{"formula": "CaCu5-type ThNi5", "case": "(0001) face", "xc": "r2SCAN", "surface energy [J/m²]": 2.16}
{"formula": "Ti5RhSb2", "sg": "No. 140", "case": "(110) face", "xc": "r2SCAN", "work function [eV]": 4.12}
{"formula": "Ga2SiSe", "sg": "No. 122", "case": "(101) face, outermost layer a half layer of Ga, subsurface Se", "xc": "r2SCAN", "outward relaxation of surface Ga atoms relative to the slab center [Å]": -0.74}
{"formula": "Cd2NF", "sg": "No. 141", "xc": "LDA", "formation energy [eV atom⁻¹]": -0.63}
{"formula": "MgAl2SiN4", "sg": "No. 121", "case": "(110) face, outermost layer N, subsurface 2 Al, from the bulk band edges", "xc": "r2SCAN", "surface ionization potential (IP) [eV]": 6.50}
{"formula": "Zr5C4O", "sg": "No. 166", "xc": "r2SCAN", "remark": "metallic, and in good metals electrons carry most of the heat", "K/G": 1.42, "longitudinal elastic wave velocity (vl) [km/s]": 7.97, "shear sound velocity [km/s]": 4.80, "average sound velocity [km/s]": 5.31, "Debye temperature TD [K]": 673, "κph,min [W/(m·K)]": 1.8}
{"formula": "YMgSe2", "sg": "No. 160", "xc": "r2SCAN", "L*": 62, "CIELAB a* (+ red, − green)": -6, "yellowness (b*)": 11, "CIELAB chroma": 13}
{"formula": "KNa2Sb", "sg": "No. 225", "xc": "r2SCAN", "G [GPa]": 15, "elastic modulus (E) [GPa]": 37}
{"formula": "TiNiPd2", "sg": "No. 123", "case": "at 9 GPa", "xc": "HSE06", "lowest optical-branch frequency at the BZ center (negative for an imaginary mode) [cm-1]": 143.3}
{"formula": "Ac2Cu", "sg": "No. 12", "xc": "r2SCAN+rVV10", "magnetic moment per atom [Bohr magnetons per atom]": 0.00}
{"formula": "BaZnO2", "sg": "No. 152", "xc": "r2SCAN", "high-frequency relative permittivity": 3.87, "frequency of the lowest Γ-point optical mode [cm-1]": 76, "highest zone-centre phonon wavenumber with the longitudinal-optical (LO) correction [cm-1]": 629, "average frequency ω_avg of the polar lattice vibrations [cm-1]": 179}
{"formula": "MoSe4Cl", "sg": "No. 2", "xc": "r2SCAN+rVV10", "magnitude of CQ(Cl) [MHz]": 27.8, "highest NQR transition frequency for Cl [MHz]": 14.1}